When a defect pair of a barium-for-hafnium substitution and a fluorine interstitial defect in m-hafnium dioxide is calculated with HSE06 (remark: Ba_Hf–F_i can rearrange into a lower defect), the metastable transition level above valence band (-1/-2) is 2.59 eV, the metastable transition level below conduction band (-1/-2) is 3.10 eV, the metastable transition level above valence band (-2/-3) is 1.84 eV and the metastable transition level below conduction band (-2/-3) is 3.84 eV.